Simulation summary

When CrBaSi2O7 (No. 63) is calculated with PBE+U, the unit cell volume (Z = 4) is 599.7 Å³.